Within r2SCAN+rVV10, Cs2LiTlCl6 (Fm-3m) is found to have a heat capacity C$_{v}$ at 50 K of 120 J/(mol K), a heat capacity C$_{v}$ at 100 K of 190 J/(mol K), a heat capacity C$_{v}$ at 200 K of 230 J/(mol K), a heat capacity C$_{v}$ at 298 K of 240 J/(mol K), a heat capacity C$_{v}$ at 600 K of 247 J/(mol K) and a heat capacity C$_{v}$ at 1000 K of 249 J/(mol K). In the lab, CuFeO2 (R-3m) shows a heat capacity of 80 J/(mol K) (298 K). delafossite CuFeO$_{2}$ was studied in r2SCAN+U, where its heat capacity C$_{v}$ at 50 K equals 16.0 J/(mol K), its heat capacity C$_{v}$ at 100 K equals 35.6 J/(mol K), its heat capacity C$_{v}$ at 200 K equals 64.0 J/(mol K), its heat capacity C$_{v}$ at 298 K equals 78.8 J/(mol K), its heat capacity C$_{v}$ at 600 K equals 93.6 J/(mol K) and its heat capacity C$_{v}$ at 1000 K equals 97.2 J/(mol K). Within r2SCAN+rVV10, rock-salt GdTe is found to have a heat capacity C$_{v}$ at 50 K of 26.6 J/(mol K), a heat capacity C$_{v}$ at 100 K of 41.2 J/(mol K), a heat capacity C$_{v}$ at 200 K of 47.4 J/(mol K), a heat capacity C$_{v}$ at 298 K of 48.8 J/(mol K), a heat capacity C$_{v}$ at 600 K of 49.6 J/(mol K) and a heat capacity C$_{v}$ at 1000 K of 49.8 J/(mol K). C4H14Al2N2O10P2 (P21/c) was studied in r2SCAN+rVV10, where its heat capacity C$_{v}$ at 50 K equals 48 J/(mol K), its heat capacity C$_{v}$ at 100 K equals 119 J/(mol K), its heat capacity C$_{v}$ at 200 K equals 241 J/(mol K), its heat capacity C$_{v}$ at 298 K equals 340 J/(mol K), its heat capacity C$_{v}$ at 600 K equals 544 J/(mol K) and its heat capacity C$_{v}$ at 1000 K equals 673 J/(mol K). Within r2SCAN+rVV10, BiSbS$_{3}$ (Pnma) is found to have a heat capacity C$_{v}$ at 50 K of 43.5 J/(mol K), a heat capacity C$_{v}$ at 100 K of 80.0 J/(mol K), a heat capacity C$_{v}$ at 200 K of 109.0 J/(mol K), a heat capacity C$_{v}$ at 298 K of 117.0 J/(mol K), a heat capacity C$_{v}$ at 600 K of 122.5 J/(mol K) and a heat capacity C$_{v}$ at 1000 K of 124.0 J/(mol K). Within r2SCAN, SrGe$_{2}$O$_{5}$ (C2/c) is found to have a heat capacity C$_{v}$ at 50 K of 19.2 J/(mol K), a heat capacity C$_{v}$ at 100 K of 57.6 J/(mol K), a heat capacity C$_{v}$ at 200 K of 115.2 J/(mol K), a heat capacity C$_{v}$ at 298 K of 147.2 J/(mol K), a heat capacity C$_{v}$ at 600 K of 182.4 J/(mol K) and a heat capacity C$_{v}$ at 1000 K of 192.8 J/(mol K). Within r2SCAN+rVV10, InSbSe (Cm) is found to have a heat capacity C$_{v}$ at 50 K of 34.8 J/(mol K), a heat capacity C$_{v}$ at 100 K of 57.0 J/(mol K), a heat capacity C$_{v}$ at 200 K of 69.3 J/(mol K), a heat capacity C$_{v}$ at 298 K of 72.3 J/(mol K), a heat capacity C$_{v}$ at 600 K of 74.1 J/(mol K) and a heat capacity C$_{v}$ at 1000 K of 74.7 J/(mol K). Ac$_{2}$SiI$_{2}$ (R-3m) was studied in r2SCAN+rVV10, where its heat capacity C$_{v}$ at 50 K equals 71.5 J/(mol K), its heat capacity C$_{v}$ at 100 K equals 102.0 J/(mol K), its heat capacity C$_{v}$ at 200 K equals 117.5 J/(mol K), its heat capacity C$_{v}$ at 298 K equals 121.5 J/(mol K), its heat capacity C$_{v}$ at 600 K equals 124.0 J/(mol K) and its heat capacity C$_{v}$ at 1000 K equals 124.5 J/(mol K). Experimentally, EuTe (Fm-3m) has a heat capacity of 52.17 J/(mol K). rock-salt EuTe was studied in r2SCAN+rVV10, where its heat capacity C$_{v}$ at 50 K equals 29.2 J/(mol K), its heat capacity C$_{v}$ at 100 K equals 43.0 J/(mol K), its heat capacity C$_{v}$ at 200 K equals 48.0 J/(mol K), its heat capacity C$_{v}$ at 298 K equals 49.0 J/(mol K), its heat capacity C$_{v}$ at 600 K equals 49.6 J/(mol K) and its heat capacity C$_{v}$ at 1000 K equals 49.8 J/(mol K). SrMg2V2O8 (I41cd) was studied in r2SCAN, where its heat capacity C$_{v}$ at 50 K equals 34 J/(mol K), its heat capacity C$_{v}$ at 100 K equals 96 J/(mol K), its heat capacity C$_{v}$ at 200 K equals 188 J/(mol K), its heat capacity C$_{v}$ at 298 K equals 237 J/(mol K), its heat capacity C$_{v}$ at 600 K equals 294 J/(mol K) and its heat capacity C$_{v}$ at 1000 K equals 312 J/(mol K). Experiment gives WO3 (phase not stated) a heat capacity of 18.16 cal/(mol K) (297 K, mean value over a temperature interval). Within r2SCAN, WO$_{3}$ (P2$_{1}$/c) is found to have a heat capacity C$_{v}$ at 50 K of 10.8 J/(mol K), a heat capacity C$_{v}$ at 100 K of 30.4 J/(mol K), a heat capacity C$_{v}$ at 200 K of 57.6 J/(mol K), a heat capacity C$_{v}$ at 298 K of 72.4 J/(mol K), a heat capacity C$_{v}$ at 600 K of 90.0 J/(mol K) and a heat capacity C$_{v}$ at 1000 K of 96.0 J/(mol K). Within r2SCAN, SrAg$_{2}$RhF$_{8}$ (P2/m) is found to have a heat capacity C$_{v}$ at 50 K of 72 J/(mol K), a heat capacity C$_{v}$ at 100 K of 150 J/(mol K), a heat capacity C$_{v}$ at 200 K of 232 J/(mol K), a heat capacity C$_{v}$ at 298 K of 263 J/(mol K), a heat capacity C$_{v}$ at 600 K of 289 J/(mol K) and a heat capacity C$_{v}$ at 1000 K of 295 J/(mol K).